First-principles data

r2SCAN gives chalcopyrite magnesium silicon phosphide (I4̄2d) an orientationally averaged static dielectric constant ε(0) of 10.1, an average polar phonon energy of 55 meV and a mean phonon energy of 37 meV.

r2SCAN predicts that GaZn₂Sc (P4/mmm) has a ρλ product along the least favorable axis of 9.78 ×10⁻¹⁶ Ω m².

HSE06 + spin-orbit coupling predicts that Ge₃TeSe₂ (P2₁/m) has an undoped Seebeck coefficient along the third-best conducting direction at room temperature of -788 uV/K, an undoped Seebeck coefficient along the third-best conducting direction at 600 K of -487 uV/K and an undoped Seebeck coefficient along the third-best conducting direction at 900 K of -416 uV/K.

HSE06 + spin-orbit coupling predicts that holes in the valence band of lithium aluminum selenide (LiAlSe₂) (Pna2₁) has a maximum PF/τ at room temperature with a Seebeck coefficient of at least 100 μV/K in magnitude of 6.6 ×10¹⁰ W/(m K² s).

r2SCAN gives La2Y (P-3m1) a bulk elastic modulus of 26 GPa.

a dielectric-dependent hybrid + spin-orbit coupling predicts that the KNbO₃/Ba₀.₅Sr₀.₅TiO₃ heterojunction (substrate: Ba₀.₅Sr₀.₅TiO₃(001)) has a valence band offset (KNbO₃ relative to Ba₀.₅Sr₀.₅TiO₃) of -0.182 eV, a theoretical energy gap of KNbO₃ of 2.939 eV and a theoretical energy gap of Ba₀.₅Sr₀.₅TiO₃ of 3.286 eV.

r2SCAN gives Hf₂GaRbO₆ (P4/mmm) ((110)-plane biaxial strain: +3%) an electron band mass of 0.47 m₀.

r2SCAN+U shifted to the HSE06 gap gives Ti3V2Sb(PO4)6 (R3) a refractive index extrapolated to infinite wavelength of 1.91, an optical permittivity ε_opt of 3.64, a real part of the complex refractive index at 589 nm of 2.01, a birefringence in the long-wavelength limit of 0.052, a birefringence at 589 nm of 0.315 and a direct absorption onset at α = 1 μm⁻¹ of 1.67 eV.

r2SCAN predicts that Pt₂O₃F₂ (P1̄) has a 45 component of the elastic stiffness tensor in Voigt notation of 2.7 GPa, a 46 component of the elastic stiffness tensor in Voigt notation of 3.6 GPa and a 56 component of the elastic stiffness tensor in Voigt notation of 2.2 GPa.

r2SCAN+D3(BJ) gives YLiBr₄ (C2/m) (remark: doubtful) an electron band mass of 1.06 m₀.

HSE06+D3 predicts that ZnAs2Te (R3m) has an a of 3.988 Å, a c-axis lattice parameter of 21.45 Å, a ρ of 5.780 g/cm3, an average nearest-neighbor distance of 2.523 Å, a shortest center-to-vertex distance in the As coordination polyhedron of 2.459 Å and a largest As–ligand distance in the first coordination shell of 2.580 Å.

r2SCAN gives AlTi₄PN₂ (P6̄m2) a mean imaginary dielectric constant ε₂ due to interband transitions at wavelengths of 800 to 2500 nm of 38.

r2SCAN predicts that uranium arsenide (UAs) (R3̄m) has a net spin moment of 1.41 μB/atom.

BLYP predicts that Sn₂NbTaZrHf (Aem2) has an electronic density of states near the Fermi level (within about 0.4 eV) of 0.621 states/eV per atom.

r2SCAN+rVV10 shifted to the HSE06 gap predicts that AgPm₂KS₄ (Cmcm) (remark: 4f levels left out) has a theoretical optical absorption onset relative to E_g of 0.38 eV, a direct absorption onset at α = 10 μm⁻¹ of 3.46 eV, a direct absorption coefficient at 589 nm of 0.00 per μm and a η_max of an ideal 0.5 μm thick solar cell (direct transitions only) of 9.7 %.

HSE06+D3 gives ilmenite sodium antimonate (R3̄) a theoretical smallest direct band-gap energy E_g,dir of 5.15 eV, a theoretical band-gap energy (incl. SOC) of 4.96 eV, a ρ of 5.13 g/cm3 and an energy relative to competing phases of -75 meV per atom. In the lab, it shows a band gap of 3.6 eV (ilmenite) and a density of 4.95 g/cm³ (brizziite, calculated from X-ray cell).

r2SCAN predicts that AuCuS₄ (P2/c) has a S rms displacement from equilibrium along a, ⟨u_a²⟩^(1/2), at 298 K of 0.089 Å, a b-axis RMS displacement of S at 298 K of 0.108 Å and an rms displacement of S along c at 298 K of 0.087 Å.

r2SCAN+rVV10 gives BiLaTl₂Se₄ (P2/m) a nearest-neighbour Bi–Se distance of 2.96 Å, a nearest-neighbour La–Se distance of 3.00 Å and a nearest-neighbour Tl–Se distance of 3.27 Å.

r2SCAN+rVV10 gives the (311) surface of spinel cadmium thioaluminate (Fd3̄m) a surface formation energy of 0.77 J m⁻².

r2SCAN + spin-orbit coupling predicts that hexagonal tungsten disilicide (P6₂22) (remark: The undoped crystal's own electrons and holes change the coefficient by 10 μV/K or more up to 10¹⁹ per cm³ at 300 K, up to 10²⁰ at 600 K and up to 10²⁰ at 900 K, and the second set's often at heavier doping and lower temperature too. Those values, of which some even have their sign reversed, hang on the gap, and on giving electrons and holes the same relaxation time. HSE06 gives these bands a gap of 0.41 eV) has an undoped a-axis Seebeck coefficient at room temperature of -32 uV/K, an undoped a-axis Seebeck coefficient at 600 K of -36 uV/K, an undoped a-axis Seebeck coefficient at 900 K of -37 uV/K, a c-axis Seebeck coefficient α_c (undoped, T = 300 K) of 5 uV/K, a c-axis Seebeck coefficient α_c (undoped, T = 600 K) of 31 uV/K and a c-axis Seebeck coefficient α_c (undoped, T = 900 K) of 73 uV/K.

r2SCAN shifted to the HSE06 gap gives GaCr3TiSe8 (R3m) a theoretical optical absorption onset relative to E_g of 0.04 eV, a direct absorption onset at α = 10 μm⁻¹ of 1.80 eV, a direct absorption coefficient at 589 nm of 18 per μm and a η_max of an ideal 0.5 μm thick solar cell (direct transitions only) of 30.2 %.

r2SCAN gives Ba4RhSbO8 (Cmmm) an α_e of 2.65, a conduction-band polaron binding energy of 146 meV, an electron-polaron mass m_pol of 2.1 m₀, a valence-band Fröhlich constant of 4.02, a polaronic binding energy of a hole of 227 meV and a hole polaron effective mass of 7.2 m₀.

rVV10 gives Sn₂Al₂Si₂O₁₁ (P1̄) a volume per atom of 14.4 Å³ per atom.

PET-OMat-S (machine-learned potential) predicts that AlYMgGe₂ (P3m1) has a lowest zone-center optical phonon frequency (negative if imaginary) of 110.7 cm-1.